Computed values

* cubic HfZrMnRh (No. 216): DFT (r2SCAN) ⟨q$_{Bader}$⟩(Hf) 1.39 e, ⟨q$_{Bader}$⟩(Zr) 1.45 e, ⟨q$_{Bader}$⟩(Mn) -0.88 e, ⟨q$_{Bader}$⟩(Rh) -1.96 e
* tetragonal ScZrTa$_{2}$C$_{4}$ (No. 139): DFT (r2SCAN) shear modulus 209 GPa, modulus of elasticity in tension 498 GPa, Poisson's ratio 0.19, crystallographic density D$_{x}$ 9.64 g/cm³, bulk modulus 270 GPa, Ranganathan–Ostoja-Starzewski anisotropy index 0.03
* tetragonal HfCoPdIn (No. 129): BEEF-vdW (remark: doubtful: it includes the strain energy of another functional's geometry) configurational energy (F-43m ordering taken as zero) -60.98 meV per atom
* orthorhombic LaYMnRh$_{2}$ (No. 44): DFT (r2SCAN) density of states N(E) averaged over approximately E$_{F}$ ± 0.4 eV 0.658 states/eV per atom, degree of spin polarisation around E$_{F}$ -16.64 %, largest atomic spin magnetic moment 4.011 μ_B, configurational energy (Pmmm ordering taken as zero) -4.291 meV per atom
* trigonal RbZnInCl$_{6}$ (No. 163): r2SCAN+rVV10 energy above the convex hull 24 meV per atom, cohesive energy per atom 3.09 eV atom⁻¹, crystallographic density D$_{x}$ 3.05 g/cm³
* rhombohedral FeRhF$_{6}$ (No. 148): r2SCAN + spin-orbit coupling Rh orbital moment for magnetization along the c axis 0.014 μ_B, orbital magnetic moment of rhodium with spins along the a axis 0.018 μ_B
* triclinic C$_{22}$H$_{20}$N$_{2}$O$_{8}$ (No. 2): r2SCAN+rVV10 single-crystal elastic constant C11 24.5 GPa, single-crystal elastic constant C12 15.7 GPa, single-crystal elastic constant C13 12.6 GPa, single-crystal elastic constant C22 28.1 GPa, single-crystal elastic constant C23 16.0 GPa, single-crystal elastic constant C33 45.8 GPa
* tetragonal TiZn$_{2}$Si (No. 123): DFT (r2SCAN) bare intraband plasma frequency ħω_p 5.23 eV, lowest bare plasma energy over all polarisations 4.49 eV, energy of the lowest plasmon mode 16.34 eV, absorptance averaged over the solar spectrum in the opaque limit 47 %, luminous transmittance of a 10 nm thick film 21 %, energy width ΔE of the hyperbolic window 0.00 eV
* Hf3AuN (Pm-3m): OFR2 density of states N(E) averaged over approximately E$_{F}$ ± 0.2 eV 0.517 states/eV per atom
* cubic Hf$_{2}$Ru$_{6}$C (No. 225): hybrid DFT (HSE06) theoretical band gap 0.00 eV
* 1T-niobium disulfide (No. 164): DFT-LDA average volume per atom 17.9 Å^3/atom
* monoclinic LiP (lithium monophosphide) (No. 14): DFT (r2SCAN) P 3p electron count per atom (filled states) 3.9, mean energy of the filled phosphorus 3p states measured from the valence band edge -3.46 eV
* hexagonal CaGa$_{2}$As$_{2}$ (No. 194), sulfur on the arsenic site, optimal growth conditions for forming the defect: r2SCAN with HSE06 band edges E$_{form}$ (E$_{F}$ at midgap) 2.10 eV
* orthorhombic ScTa$_{2}$Ru$_{2}$ (No. 63): DFT (r2SCAN) real permittivity ε′ at 633 nm 12, imaginary part of the dielectric function at 633 nm 28
* hexagonal KAuI$_{2}$ (potassium diiodoaurate) (No. 194): DFT (PBEsol) ε$_{s}$ 4.1
* tetragonal HfMn$_{2}$As$_{2}$ (No. 139), in the HfMn$_{2}$P$_{2}$ lattice: DFT (r2SCAN) compression modulus 320 GPa
* orthorhombic NaBC$_{4}$O$_{8}$ (sodium bis(oxalato)borate) (No. 63), absolute temperature 300 K: DFT (r2SCAN) b-axis lattice thermal conductivity of a single 100 nm grain 1.9 W/m·K
* tetragonal La$_{2}$Rh$_{4}$Ga$_{3}$Sn (No. 115): DFT (r2SCAN) formation energy -0.86 eV atom⁻¹
* tetragonal TiMnRu$_{2}$ (No. 123): DFT (r2SCAN) Ti 3d electron count per atom (filled states) 2.8, occupied Ti 3d band centre relative to E$_{F}$ -2.50 eV, Mn 3d electron count per atom (filled states) 5.5, occupied Mn 3d band centre relative to E$_{F}$ -2.75 eV, Ru 4d electron count per atom (filled states) 7.5, occupied Ru 4d band centre relative to E$_{F}$ -2.54 eV
* monoclinic Sr$_{2}$UPuO$_{6}$ (No. 14): r2SCAN+U ⟨q$_{Bader}$⟩(Sr) 1.61 e, ⟨q$_{Bader}$⟩(U) 2.76 e, ⟨q$_{Bader}$⟩(Pu) 2.09 e, ⟨q$_{Bader}$⟩(O) -1.34 e
* zinc blende silicon carbide, silicon on the carbon site: DD-RSH-CAM (remark: further charges may be stable) zero-phonon line (ZPL) for electron capture at q = +1 1.92 eV, relaxation energy for electron capture in charge state +1 0.41 eV, avg. phonon energy (e⁻ capture at q = +1) 85 meV, lower limit of the Huang-Rhys parameter for electron capture at q = +1 4.8, classical nonradiative multiphonon (NMP) barrier for electron capture in charge state +1 1.42 eV, emission maximum assuming radiative electron capture by a center of charge +1 1.52 eV
* tetragonal ZnMnWO$_{6}$ (No. 102): r2SCAN+U energy above the convex hull 59 meV per atom, crystallographic density D$_{x}$ 7.11 g/cm³
* (10-11) rhombohedral Ba$_{3}$YMnS$_{6}$ surface (No. 167), top layer S, then BaY: r2SCAN+rVV10 work function 3.93 eV
* Sn3Se2S2 (C2/m), at 600 K: r2SCAN+rVV10 lattice contribution to the b-axis thermal conductivity 1.9 W/m·K